First-principles data

Compound, Symmetry, Functional, Result
FrAcSe2, R-3m, r²SCAN+rVV10, shortest Ac–Se distance 3.13 Å; shortest Fr–Se distance 3.72 Å
AuPdTe4, #10, r²SCAN+rVV10, shortest Pd–Te distance 2.73 Å; shortest Au–Te distance 2.74 Å
MgRhBi2, P-3m1, r2SCAN, shortest Mg–Rh distance 2.77 Å; shortest Rh–Bi distance 2.82 Å
C4H10O6Zn, #15, r²SCAN+rVV10, shortest H–O distance 0.99 Å; shortest H–C distance 1.09 Å; shortest C–O distance 1.27 Å; shortest Zn–O distance 2.00 Å
C7H7NO3S, #2, r²SCAN+rVV10, shortest C–H distance 1.08 Å; shortest O–N distance 1.23 Å; smallest carbon–carbon separation d_min 1.38 Å; shortest O–S distance 1.50 Å
Ba4O12Ta2TiZn, #141, r2SCAN, shortest Ta–O distance 1.92 Å; shortest Ti–O distance 1.97 Å; shortest Zn–O distance 2.10 Å; shortest Ba–O distance 2.83 Å
Ba2Ga3Pd5, #72, r2SCAN, shortest Pd–Ga distance 2.53 Å; shortest Ba–Pd distance 3.27 Å
As6Ca3MgPa2, #12, r²SCAN+rVV10, shortest Pa–As distance 2.83 Å; shortest Mg–As distance 2.89 Å; shortest Ca–As distance 2.96 Å
La4N2SeTe2, #12, r²SCAN+rVV10, shortest La–N distance 2.21 Å; shortest La–Se distance 3.02 Å; shortest La–Te distance 3.37 Å
Ga5Ru6Zr, #65, r2SCAN, shortest Ru–Ga distance 2.56 Å; shortest Zr–Ru distance 2.70 Å
AlBO4Sr, #56, r2SCAN, shortest B–O distance 1.36 Å; shortest Al–O distance 1.74 Å; shortest Sr–O distance 2.45 Å
BaCa6Sr2, #136, r2SCAN, smallest calcium–calcium separation d_min 3.87 Å; shortest Sr–Ca distance 3.99 Å; shortest Ba–Sr distance 4.15 Å